First-principles data

Q: What does r2SCAN+rVV10 with HSE06 band edges give for interstitial Cu in PdSe2O5 (space group C2/c) (in equilibrium with the phases into which the crystal would decompose) (remark: further charges may be stable)?
A: The defect formation energy at mid-gap is 2.01 eV.